C5Hf6O in C2/m, No. 12 by r2SCAN -> Im ε_inter at ħω = 3 eV 8.2, Im ε_inter at ħω = 5 eV 8.1
Ag3FO in P21/c, No. 14 by r2SCAN shifted to the HSE06 gap -> real part of the refractive index for E ∥ b at 589 nm 2.79, refractive index for 589 nm light polarised at an angle of 40° to the a-axis 3.12, refractive index (589 nm, 18° from c) 3.75
Ca2Zn3 in Cmcm, No. 63 by r2SCAN -> g(EF) 0.68 per eV per atom
O′3-type Co2Na3O6Sb by r2SCAN+U -> phonon mean free path at 50% cumulative lattice thermal conductivity at 300 K (BTE, r2SCAN+U) 29.5 nm, four-phonon scattering fraction for heat-carrying modes at 300 K from the Boltzmann transport equation with r2SCAN+U 6.6 %, increase in κL for isotopically pure versus natural material at 300 K in r2SCAN+U 0.12 %
a-Ta-Ga-Hf-O (cation ratio Ta:Ga:Hf = 72:17:11) by r2SCAN+rVV10 (remark: a learned potential made the glass; this method failed its lab check; its conductivities tend to be low) -> Allen–Feldman thermal conductivity κAF at T = 600 K 0.819 W/m-K
Al2CoIr2LiTi2 in P-4m2, No. 115, 193Ir Mössbauer spectrum by r2SCAN -> site-averaged isomer shift δIS (rel. to Ir metal) 1.47 mm/s
RbK2I3 in P-3m1 by r2SCAN -> lowest zone-center optical phonon frequency (negative if imaginary) 41.33 cm^-1, relative permittivity εr (electronic contribution, averaged over directions) 2.700, direction-averaged n(0) 1.643, refractive index difference ne − no 0.001
ordered AuIn1.5Al0.5 in P-4m2, No. 115 by r2SCAN -> B0 81 GPa
Cd2SnGeP4 in I-4, (110) surface by r2SCAN+rVV10 -> surface χ (semilocal DFT) 4.33 eV, surface ionisation potential from a semi-local functional 5.39 eV
Y2Zn in I4/mmm, No. 139 by r2SCAN -> heat of formation -0.24 eV per atom
InPd8Sn2 in C2/m, No. 12 by r2SCAN -> bare Drude plasma energy 5.55 eV, lowest of the three principal unscreened plasma energies 5.41 eV, plasmonic quality factor −ε1/ε2 at 633 nm 0.37, solar absorptance at zero transmittance 35 %, visible light transmittance of a 10 nm film 31 %, spectral extent of optical hyperbolicity 0.00 eV
AlCu6Sc2 in P-3m1, No. 164 by r2SCAN -> real part of the dielectric function at 633 nm -12, dielectric loss factor ε″ at 633 nm wavelength 11
MoAs2 (molybdenum diarsenide) in Pa-3, No. 205 by LDA (remark: doubtful: it includes the strain energy of another functional's geometry) -> heat of formation 0.45 eV per atom
Bi4Se7Si in P-3m1, No. 164 by HSE06 + spin-orbit coupling -> Seebeck coefficient at zero doping and T = 300 K -191 μV/K, Seebeck coefficient at zero doping and T = 600 K -147 μV/K, Seebeck coefficient at zero doping and T = 900 K -122 μV/K
AuGa3Y2 in P3m1, No. 156 by r2SCAN -> bare Drude plasma energy 2.36 eV, lowest of the three principal unscreened plasma energies 1.44 eV, lowest plasmon energy ħω_pl 13.50 eV, solar absorptance at zero transmittance 45 %, visible light transmittance of a 10 nm film 15 %, spectral extent of optical hyperbolicity 0.02 eV
CuFeAlO4 in P4122 by r2SCAN+U -> site-resolved magnetic moment (Cu) -0.63 μ_B, site-resolved magnetic moment (Fe) 3.96 μ_B
AsBaNi in P63/mmc, No. 194 by r2SCAN -> Ni–As nearest-neighbor distance 2.39 Å, Ba–Ni nearest-neighbor distance 3.39 Å, Ba–As nearest-neighbor distance 3.40 Å
ordered CdS0.2Se0.6Te0.2 in R3m, No. 160, P = 2 GPa by HSE06 -> calculated minimum direct band gap 0.870 eV
ordered ZnSn0.5Ge0.5N2 in I-4, No. 82 by r2SCAN + spin-orbit coupling (remark: The undoped crystal's own electrons and holes change the coefficient by 10 μV/K or more up to 10¹⁸ per cm³ at 900 K, and the second set's often at heavier doping and lower temperature too. Those values hang on the gap, and on giving electrons and holes the same relaxation time. r2SCAN usually makes a gap too narrow. HSE06 gives these bands a gap of 2.03 eV) -> intrinsic σ/τ at 900 K 0.0090 ×10¹⁸ per Ω m s
CNb2Se2 in R-3m, No. 166 by r2SCAN+rVV10 -> Im ε_inter at ħω = 3 eV 14, Im ε_inter at ħω = 5 eV 9.5
Ba3Au4Sb2 in C2/m by r2SCAN+rVV10 -> real part of the dielectric function at 633 nm 7.7, dielectric loss factor ε″ at 633 nm wavelength 13
RbAlF4 (rubidium tetrafluoroaluminate) in P4/mmm, No. 123 by r2SCAN shifted to the HSE06 gap -> n∞ 1.41, high-frequency relative permittivity 1.98, 589 nm refractive index 1.41, long-wavelength birefringence 0.008, birefringence at 589 nm 0.008, Abbe's number 130
Ca2FP in Pmmn, No. 59, temperature: 300, grain: 20 by Boltzmann equation in PET-MAD, on a structure that the potential relaxed and DFT didn't -> average lattice thermal conductivity at 300 K for a grain size of 20 nm (BTE, machine-learning potential) 3.11 W/m-K
ordered CuIn0.5Ga0.5O2 in P-3m1, No. 164 by r2SCANh -> volume 12.2 Å³/atom
MnSc6Zn5 in Immm, No. 71 by r2SCAN -> relative change in magnetic moment per unit volumetric strain, (dM/M)/(dV/V) 0.35, B 77.3 GPa
C20H14N2S6 in P21/c, No. 14, P = 3 GPa by LDA -> calculated minimum direct band gap 0.535 eV
AsSbSnZn in R3m, No. 160, holes by HSE06 + spin-orbit coupling -> maximum PF/τ at 300 K with a Seebeck coefficient of at least 100 μV/K in magnitude 2.2 ×10¹⁰ W/(m K² s), maximum PF/τ at 600 K with a Seebeck coefficient of at least 100 μV/K in magnitude 15 ×10¹⁰ W/(m K² s)
K2MnCl4·2H2O in I-42m, No. 121 by HSE06 -> calculated energy gap 5.05 eV
Cl8Ga2V in C2/c, No. 15 by r2SCAN+U+rVV10 -> calculated smallest direct gap 2.96 eV
BaBr5Cs2Tl in Cmc21, No. 36 by r2SCAN+rVV10 -> average QTAIM charge of Cs 0.85 e, average QTAIM charge of Tl 0.64 e, average QTAIM charge of Ba 1.55 e, average QTAIM charge of Br -0.78 e
CuMnO5Sc2 in P-6m2, No. 187 by r2SCAN+U -> heat of formation -2.82 eV per atom
PtRhSn2 in P-3m1, No. 164 by r2SCAN -> Im ε_inter at ħω = 0.5 eV 7.1, Im ε_inter at ħω = 0.75 eV 5.4, Im ε_inter at ħω = 1 eV 11, Im ε_inter at ħω = 1.25 eV 25, Im ε_inter at ħω = 1.5 eV 19, Im ε_inter at ħω = 2 eV 9.6